Calculated properties

1. Ba$_2$SnSe$_3$F$_2$ in Pnma: HSE06 computed VBM–CBM gap 2.78 eV [expt.: Ba2SnSe3F2 (orthorhombic): band gap 2.49 eV]
2. MoPt4 in I4/m, (100) surface, 6.2 Å film: HISS computed VBM–CBM gap 0.00 eV
3. CuCoFeF$_6$ in P4$_2$nm: HSE06 computed VBM–CBM gap 1.32 eV
4. AlNbO$_4$ in F$\bar{4}$3m: SOGGA computed VBM–CBM gap 4.96 eV
5. (10$\bar{1}$0)-oriented Mg$_6$PtAg$_2$ surface in P$\bar{3}$m1, 12.2-Å-thick slab: r2SCAN computed VBM–CBM gap 0.00 eV
6. Mg$_{14}$ZrAl in P$\bar{6}$m2: r2SCAN computed VBM–CBM gap 0.00 eV
7. BaSe3S4 in P3: HSE06 computed VBM–CBM gap 2.17 eV
8. CdCN$_2$ in C2/m: HSE06 computed VBM–CBM gap 3.56 eV
9. Zr3Pd2In in P4/mmm: PBEsol computed VBM–CBM gap 0.00 eV
10. Rb$_3$Sr(PO$_4$)$_2$ in C2/m: HSE06 computed VBM–CBM gap 1.16 eV
11. AgCuHfSe$_3$ in Cmcm, cell parameters taken from InCuHfSe$_3$: PBEsol (remark: doubtful: the gap is so narrow that the bands may be crossed or inverted) computed VBM–CBM gap 0.04 eV
12. La$_2$SnTe in R$\bar{3}$m: HSE06 computed VBM–CBM gap 0.00 eV
13. YTiF$_6$ in Fm$\bar{3}$m, (110) biaxial strain, ε = +1%: HSE06 computed VBM–CBM gap 3.09 eV
14. ordered Al$_2$Sn$_{0.5}$Si$_{0.5}$Se in I$\bar{4}$: AK13 computed VBM–CBM gap 1.96 eV
15. Cs$_2$MnTe$_2$ in Ibam: r2SCAN+rVV10 computed VBM–CBM gap 2.49 eV
16. SrAg2Ta2O7 in Immm: r2SCAN computed VBM–CBM gap 1.45 eV